We ran r2SCAN on Ca3Cu4Ga4 (I-43m) and found that its wavelength (dip in reflectance) is 600 nm and its reflectance (dip in reflectance) is 57 %.

When W2RhPt (Pmm2) is calculated with r2SCAN, the wavelength (dip in reflectance) is 500 nm and the reflectance (dip in reflectance) is 53 %.

When La3CO2 (P-3m1) is calculated with r2SCAN, the wavelength (dip in reflectance) is 480 nm and the reflectance (dip in reflectance) is 16 %.

We ran r2SCAN+rVV10 on TaMoTe4 (Pmn21) and found that its wavelength (dip in reflectance) is 570 nm and its reflectance (dip in reflectance) is 36 %.

We ran r2SCAN on Ca4Ag5Zn2 (P2/m) and found that its wavelength (dip in reflectance) is 670 nm and its reflectance (dip in reflectance) is 68 %.

When Sc3Ru2Sn (P4/mmm) is calculated with r2SCAN, the wavelength (dip in reflectance) is 420 nm and the reflectance (dip in reflectance) is 45 %.

We ran r2SCAN on Ti4GeC2S (P-6m2) and found that its wavelength (dip in reflectance) is 420 nm and its reflectance (dip in reflectance) is 39 %.

We ran r2SCAN on Mg4HfNb3N8 (R-3m) and found that its wavelength (dip in reflectance) is 660 nm and its reflectance (dip in reflectance) is 7 %.

We ran r2SCAN on Sr2Ir2In (Immm) and found that its wavelength (dip in reflectance) is 430 nm and its reflectance (dip in reflectance) is 39 %.

When Sr2ScS3 (P-3m1) is calculated with r2SCAN, the wavelength (dip in reflectance) is 580 nm and the reflectance (dip in reflectance) is 3 %.

We ran r2SCAN on La5Au4In (P4/mmm) and found that its wavelength (dip in reflectance) is 690 nm and its reflectance (dip in reflectance) is 58 %.

We ran r2SCAN on Y3Pd3Al8 (Immm) and found that its wavelength (dip in reflectance) is 460 nm and its reflectance (dip in reflectance) is 52 %.

We ran r2SCAN on filled skutterudite CaRu4As12 and found that its wavelength (dip in reflectance) is 480 nm and its reflectance (dip in reflectance) is 45 %.

We ran r2SCAN on Y5HfRh6 (Immm) and found that its wavelength (dip in reflectance) is 450 nm and its reflectance (dip in reflectance) is 32 %.

We ran r2SCAN on HfIr2Pt (P4/mmm) and found that its wavelength (dip in reflectance) is 530 nm and its reflectance (dip in reflectance) is 43 %.

When Cu2O2F (I4/mmm) is calculated with r2SCAN, the wavelength (dip in reflectance) is 400 nm and the reflectance (dip in reflectance) is 19 %.